First-principles data

compound; space group; case; functional; (0/+) level relative to the valence band maximum [eV]; (0/+) level's depth below the conduction band minimum [eV]
BaAgAs; P6_3/mmc, hexagonal; selenium on the arsenic site; HSE06 hybrid DFT; 0.69; 0.00